Calculated properties

When AgMnZnAsTe4 (I-4, No. 82) is calculated with PET-OMat-S (machine-learned potential), the volume of the conventional unit cell is 516.0 Å³, the number of atoms in the cell is 16 and the volume per atom is 32.25 Å³.

We ran r2SCAN on Sc4S3 (Cmmm, No. 65) and found that its volume of the conventional unit cell is 268.8 Å³ and its number of formula units Z is 2.